| Formula | Symmetry | Functional | Result |
|---|---|---|---|
| SrPb | #63 | r2SCAN | energy above the convex hull 0.0 meV per atom; atomisation energy per atom 3.03 eV/atom; density of states at the Fermi level 0.34 per eV per atom; bare electronic specific heat coefficient γ 1.60 mJ/(mol K²); theoretical density 6.70 g/cm^3; formation enthalpy with spin-orbit coupling -0.751 eV/atom |
| Pt$_{2}$B | #14 | r2SCAN | energy above the convex hull 30 meV per atom; atomisation energy per atom 6.11 eV/atom; density of states at the Fermi level 0.26 per eV per atom; bare electronic specific heat coefficient γ 1.86 mJ/(mol K²); theoretical density 17.13 g/cm^3; formation enthalpy with spin-orbit coupling -0.223 eV/atom |
| YPdAg | #107 | r2SCAN | energy above the convex hull 56 meV per atom; atomisation energy per atom 4.28 eV/atom; density of states at the Fermi level 0.51 per eV per atom; bare electronic specific heat coefficient γ 3.63 mJ/(mol K²); theoretical density 8.33 g/cm^3 |
| Ca$_{2}$Ni$_{4}$GeSi$_{3}$ | #115 | r2SCAN | energy above the convex hull 39 meV per atom; atomisation energy per atom 4.66 eV/atom; density of states at the Fermi level 0.48 per eV per atom; bare electronic specific heat coefficient γ 11.3 mJ/(mol K²); theoretical density 5.15 g/cm^3 |
| HfZrNiSi2 | C2/m | r2SCAN | energy above the convex hull 13 meV per atom; atomisation energy per atom 6.13 eV/atom; density of states at the Fermi level 0.60 per eV per atom; bare electronic specific heat coefficient γ 7.05 mJ/(mol K²); theoretical density 8.13 g/cm^3; formation enthalpy with spin-orbit coupling -0.926 eV/atom |
| YMg$_{2}$CBi | #123 | r2SCAN | energy above the convex hull 30 meV per atom; atomisation energy per atom 3.91 eV/atom; density of states at the Fermi level 0.09 per eV per atom; bare electronic specific heat coefficient γ 1.10 mJ/(mol K²); theoretical density 5.90 g/cm^3; formation enthalpy with spin-orbit coupling -0.408 eV/atom |
| LiLaMg$_{2}$Ge$_{2}$ | #164 | r2SCAN | energy above the convex hull 0.0 meV per atom; atomisation energy per atom 3.42 eV/atom; density of states at the Fermi level 0.07 per eV per atom; bare electronic specific heat coefficient γ 0.96 mJ/(mol K²); theoretical density 4.37 g/cm^3 |
| Y$_{2}$NiRh$_{3}$ | #194 | r2SCAN | energy above the convex hull 51 meV per atom; atomisation energy per atom 5.52 eV/atom; density of states at the Fermi level 0.60 per eV per atom; bare electronic specific heat coefficient γ 8.46 mJ/(mol K²); theoretical density 8.84 g/cm^3 |
| Ba$_{2}$BiSbTe$_{5}$ | #36 | r2SCAN+rVV10 | energy above the convex hull 54 meV per atom; atomisation energy per atom 3.48 eV/atom; density of states at the Fermi level 0.08 per eV per atom; bare electronic specific heat coefficient γ 1.62 mJ/(mol K²); theoretical density 6.13 g/cm^3; formation enthalpy with spin-orbit coupling -0.976 eV/atom |
| BaRh2Al3 | Cmcm | r2SCAN | energy above the convex hull 67 meV per atom; atomisation energy per atom 4.75 eV/atom; density of states at the Fermi level 0.43 per eV per atom; bare electronic specific heat coefficient γ 6.12 mJ/(mol K²); theoretical density 5.97 g/cm^3 |
| Pd4CuZn8 | Pmm2 | r2SCAN | energy above the convex hull 88 meV per atom; atomisation energy per atom 2.80 eV/atom; density of states at the Fermi level 0.25 per eV per atom; bare electronic specific heat coefficient γ 7.8 mJ/(mol K²); theoretical density 9.07 g/cm^3 |
| Zr4C2SbP | P-6m2 | r2SCAN | energy above the convex hull 72 meV per atom; atomisation energy per atom 6.56 eV/atom; density of states at the Fermi level 0.54 per eV per atom; bare electronic specific heat coefficient γ 10.16 mJ/(mol K²); theoretical density 6.65 g/cm^3; formation enthalpy with spin-orbit coupling -1.075 eV/atom |
| CeIrAl | #62 | r2SCAN | energy above the convex hull 0.0 meV per atom; atomisation energy per atom 5.83 eV/atom; density of states at the Fermi level 0.97 per eV per atom; bare electronic specific heat coefficient γ 6.84 mJ/(mol K²); theoretical density 10.1 g/cm^3; formation enthalpy with spin-orbit coupling -0.931 eV/atom |
| TaV$_{5}$Mo$_{2}$ | #139 | r2SCAN | energy above the convex hull 87 meV per atom; atomisation energy per atom 5.36 eV/atom; density of states at the Fermi level 1.02 per eV per atom; bare electronic specific heat coefficient γ 19.28 mJ/(mol K²); theoretical density 8.98 g/cm^3; formation enthalpy with spin-orbit coupling -0.044 eV/atom |
| AgAuSe | P21 | r2SCAN+rVV10 | energy above the convex hull 59 meV per atom; atomisation energy per atom 3.28 eV/atom; density of states at the Fermi level 0.016 per eV per atom; bare electronic specific heat coefficient γ 0.12 mJ/(mol K²); theoretical density 9.39 g/cm^3; formation enthalpy with spin-orbit coupling -0.040 eV/atom |
| CeCuGe | #194 | r2SCAN | energy above the convex hull 0.0 meV per atom; atomisation energy per atom 4.61 eV/atom; density of states at the Fermi level 0.29 per eV per atom; bare electronic specific heat coefficient γ 2.07 mJ/(mol K²); theoretical density 7.22 g/cm^3 |
| CaLaRh$_{4}$In$_{2}$ | #187 | r2SCAN | energy above the convex hull 108 meV per atom; atomisation energy per atom 4.60 eV/atom; density of states at the Fermi level 0.53 per eV per atom; bare electronic specific heat coefficient γ 10.00 mJ/(mol K²); theoretical density 8.32 g/cm^3 |
| La$_{2}$Pt$_{3}$AuSi$_{4}$ | #115 | r2SCAN | energy above the convex hull 12 meV per atom; atomisation energy per atom 5.78 eV/atom; density of states at the Fermi level 0.42 per eV per atom; bare electronic specific heat coefficient γ 9.8 mJ/(mol K²); theoretical density 10.47 g/cm^3; formation enthalpy with spin-orbit coupling -1.081 eV/atom |
| HfNiAs | #62 | r2SCAN | energy above the convex hull 23 meV per atom; atomisation energy per atom 5.47 eV/atom; density of states at the Fermi level 0.44 per eV per atom; bare electronic specific heat coefficient γ 3.12 mJ/(mol K²); theoretical density 11.56 g/cm^3; formation enthalpy with spin-orbit coupling -0.843 eV/atom |
| SnTaTe$_{2}$ | #194 | r2SCAN+rVV10 | energy above the convex hull 110 meV per atom; atomisation energy per atom 4.43 eV/atom; density of states at the Fermi level 0.47 per eV per atom; bare electronic specific heat coefficient γ 4.40 mJ/(mol K²); theoretical density 8.24 g/cm^3; formation enthalpy with spin-orbit coupling -0.217 eV/atom |
| Sc$_{3}$Pd$_{4}$P$_{4}$ | #71 | r2SCAN | energy above the convex hull 93 meV per atom; atomisation energy per atom 4.91 eV/atom; density of states at the Fermi level 0.27 per eV per atom; bare electronic specific heat coefficient γ 7.0 mJ/(mol K²); theoretical density 6.58 g/cm^3 |
| ZrTiPdCu | #99 | r2SCAN | energy above the convex hull 49 meV per atom; atomisation energy per atom 4.95 eV/atom; density of states at the Fermi level 0.52 per eV per atom; bare electronic specific heat coefficient γ 4.88 mJ/(mol K²); theoretical density 7.82 g/cm^3 |
| Nb2Ru2In | Cmcm | r2SCAN | energy above the convex hull 57 meV per atom; atomisation energy per atom 5.83 eV/atom; density of states at the Fermi level 0.26 per eV per atom; bare electronic specific heat coefficient γ 3.05 mJ/(mol K²); theoretical density 10.16 g/cm^3 |
| Cu$_{5}$Ag$_{4}$ | #139 | r2SCAN | energy above the convex hull 47 meV per atom; atomisation energy per atom 3.39 eV/atom; density of states at the Fermi level 0.29 per eV per atom; bare electronic specific heat coefficient γ 6.21 mJ/(mol K²); theoretical density 9.83 g/cm^3 |